According to GGA-PBEsol, Sc3AlO6 (R3) has a unit cell volume (hexagonal axes) of 322.1 Å³ and a number of formula units Z of 3.
At the PET-OMat-S (machine-learned potential) level, InGa5N6 (R3) shows a unit cell volume (hexagonal axes, 36 atoms) of 446.9 Å³ and a volume per atom of 12.41 Å³.
According to r²SCAN, L12 Ag3Au (Pm-3m) has a unit cell volume of 69.36 Å³, a number of formula units Z of 1 and a volume per atom of 17.34 Å³.
According to HSE, orthorhombic AgAlO2 has a unit cell volume of 205.4 Å³, a number of formula units Z of 4 and a volume per atom of 12.84 Å³.
At the r²SCAN level, Ce3GaS6 (Cmc2_1) shows a unit cell volume of 1022 Å³ and a number of formula units Z of 4.
According to r²SCAN, NiFeCr4S8 (P2/m) has a unit cell volume of 229.6 Å³, a number of atoms in the cell of 14 and a volume per atom of 16.40 Å³.
At the vdW-DF3-opt2 level, ilmenite MgTiO3 shows a unit cell volume (hexagonal axes) of 308.7 Å³ and a number of formula units Z of 6.
At the r²SCAN level, In3O4 (Immm) shows a unit cell volume (Z = 4) of 415.2 Å³.